Computed values

compound, space group, method, V/N [Å³ per atom]
tetragonal ZrVRu2, "P4/mmm, No. 123", SevenNet-0 (machine-learned potential), 16